DFT (r2SCAN) gives Pt5Cu3 (R-3m) a volume-normalized absorption cross section of a small nanosphere in water (400–700 nm) of 16 μm²/μm³ and a volume-normalized absorption cross section of a small nanosphere in water (700–1350 nm) of 2.7 μm²/μm³.
DFT (r2SCAN) predicts that CaIrZn (C2/m, #12) has a volume-normalized absorption cross section of a small nanosphere in water (400–700 nm) of 13 μm²/μm³ and a volume-normalized absorption cross section of a small nanosphere in water (700–1350 nm) of 4.7 μm²/μm³.
DFT (r2SCAN) predicts that SrMgIn2 (Pnma, #62) has a volume-normalized absorption cross section of a small nanosphere in water (400–700 nm) of 12 μm²/μm³ and a volume-normalized absorption cross section of a small nanosphere in water (700–1350 nm) of 2.9 μm²/μm³.
DFT (r2SCAN) predicts that ZrPtAl2 (Pnma, #62) has a volume-normalized absorption cross section of a small nanosphere in water (400–700 nm) of 12 μm²/μm³ and a volume-normalized absorption cross section of a small nanosphere in water (700–1350 nm) of 3.4 μm²/μm³.
DFT (r2SCAN) predicts that Ag2ZrIn (P4mm, #99) has a volume-normalized absorption cross section of a small nanosphere in water (400–700 nm) of 14 μm²/μm³ and a volume-normalized absorption cross section of a small nanosphere in water (700–1350 nm) of 6.9 μm²/μm³.
DFT (r2SCAN) gives Na2Au2Zn (Immm, #71) a volume-normalized absorption cross section of a small nanosphere in water (400–700 nm) of 24 μm²/μm³ and a volume-normalized absorption cross section of a small nanosphere in water (700–1350 nm) of 12 μm²/μm³.
DFT (r2SCAN) predicts that LaPdGa2Al (I-4m2, #119) has a volume-normalized absorption cross section of a small nanosphere in water (400–700 nm) of 17 μm²/μm³ and a volume-normalized absorption cross section of a small nanosphere in water (700–1350 nm) of 6.8 μm²/μm³.
DFT (r2SCAN) gives Ag3In (Pmm2, #25) a volume-normalized absorption cross section of a small nanosphere in water (400–700 nm) of 18 μm²/μm³ and a volume-normalized absorption cross section of a small nanosphere in water (700–1350 nm) of 2.4 μm²/μm³.
DFT (r2SCAN) gives VFe2Zn (Fm-3m) a volume-normalized absorption cross section of a small nanosphere in water (400–700 nm) of 12 μm²/μm³ and a volume-normalized absorption cross section of a small nanosphere in water (700–1350 nm) of 4.9 μm²/μm³.
DFT (r2SCAN) predicts that ScCu4ZnAl2 (R-3m, #166) has a volume-normalized absorption cross section of a small nanosphere in water (400–700 nm) of 18 μm²/μm³ and a volume-normalized absorption cross section of a small nanosphere in water (700–1350 nm) of 5.7 μm²/μm³.
DFT (r2SCAN) predicts that Zn4Al3 (P-1, #2) has a volume-normalized absorption cross section of a small nanosphere in water (400–700 nm) of 5.7 μm²/μm³ and a volume-normalized absorption cross section of a small nanosphere in water (700–1350 nm) of 0.61 μm²/μm³.
DFT (r2SCAN) predicts that MgAu4Zn3 (P4/mmm) has a volume-normalized absorption cross section of a small nanosphere in water (400–700 nm) of 11 μm²/μm³ and a volume-normalized absorption cross section of a small nanosphere in water (700–1350 nm) of 2.2 μm²/μm³.
DFT (r2SCAN) gives Mg2RhAu5 (Pbam, #55) a volume-normalized absorption cross section of a small nanosphere in water (400–700 nm) of 16 μm²/μm³ and a volume-normalized absorption cross section of a small nanosphere in water (700–1350 nm) of 3.8 μm²/μm³.
DFT (r2SCAN) predicts that BaNi6Ga12 (R-3m, #166) has a volume-normalized absorption cross section of a small nanosphere in water (400–700 nm) of 13 μm²/μm³ and a volume-normalized absorption cross section of a small nanosphere in water (700–1350 nm) of 3.8 μm²/μm³.
r2SCAN+U predicts that CoRh2IrO8 (P2/m) has a volume-normalized absorption cross section of a small nanosphere in water (400–700 nm) of 13 μm²/μm³ and a volume-normalized absorption cross section of a small nanosphere in water (700–1350 nm) of 13 μm²/μm³.
DFT (r2SCAN) predicts that KRhHfS3 (P2_1/m, #11) has a volume-normalized absorption cross section of a small nanosphere in water (400–700 nm) of 7.5 μm²/μm³ and a volume-normalized absorption cross section of a small nanosphere in water (700–1350 nm) of 9.0 μm²/μm³.